First-principles data

1. amorphous Ge26Si18Se37Te19: r²SCAN+rVV10 (remark: a learned potential made the glass) phonon entropy at room temperature 4.64 k_B per atom, zero-point energy (ZPE) 31.6 meV per atom
2. amorphous Hf17.6Mg15.3Zr6.3O56.6N4.3: r²SCAN+rVV10 (remark: a learned potential made the glass) phonon entropy at room temperature 2.29 k_B per atom, zero-point energy (ZPE) 68.8 meV per atom
3. amorphous Zn27.3In18.2O54.5: r²SCAN+rVV10 (remark: a learned potential made the glass) phonon entropy at room temperature 2.81 k_B per atom, zero-point energy (ZPE) 58.0 meV per atom
4. amorphous Al16.4La15.5Mg10.1O58: r²SCAN+rVV10 (remark: a learned potential made the glass) phonon entropy at room temperature 2.33 k_B per atom, zero-point energy (ZPE) 70.8 meV per atom
5. amorphous Zr4Co: r²SCAN (remark: a learned potential made the glass) phonon entropy at room temperature 4.69 k_B per atom, zero-point energy (ZPE) 24.9 meV per atom
6. amorphous Si39.9O20.4N39.6: r²SCAN+rVV10 (remark: a learned potential made the glass) phonon entropy at room temperature 1.27 k_B per atom, zero-point energy (ZPE) 110 meV per atom
7. amorphous Zn27.5Sn12.5Ga3O57: r²SCAN+rVV10 (remark: a learned potential made the glass) phonon entropy at room temperature 2.65 k_B per atom, zero-point energy (ZPE) 62.2 meV per atom
8. amorphous Zn16.3In11.4Hf7.3Ge5.7O59.3: r²SCAN+rVV10 (remark: a learned potential made the glass) phonon entropy at room temperature 2.65 k_B per atom, zero-point energy (ZPE) 63.6 meV per atom